First-principles data

| compound | symmetry | functional | result |
|---|---|---|---|
| RbBeP | P6_3/mmc, #194 | HSE06 | theoretical least direct gap 1.68 eV; density 3.11 g/cm³ |
| Zr2PdSb3 | P-4m2, #115 | r2SCAN | density 8.04 g/cm³; cohesive energy 4.52 eV/atom; states at Fermi level 0.45 per eV per atom |
| NaSrRh4B4 | F222, #22 | isotropic Eliashberg theory in r2SCAN | superconducting temperature by isotropic Eliashberg theory 0.0 K |
| K2SnSiTe4 | I-42m | r2SCAN+rVV10 | volume 33.9 Å³/atom |
| Na2O | Fm-3m | HSE06@PBE | theoretical smallest direct gap 3.508 eV |
| NaMnO2 | Cm, #8 | r2SCAN+U | magnetic moment 0.00 μB/atom |
| Lu2CI2 | P-3m1, #164 | r2SCAN+rVV10 | magnetic moment 0.00 μB/atom |
| La2CoSi3 | P6/mmm, #191 | r2SCAN | density 5.57 g/cm³; cohesive energy 5.17 eV/atom; states at Fermi level 0.45 per eV per atom |